With the RPA on formation and cohesion (on r2SCAN's orbitals), we obtain for Fe13Co3 (P4/mmm) a cohesive energy by the RPA of 4.22 eV per atom.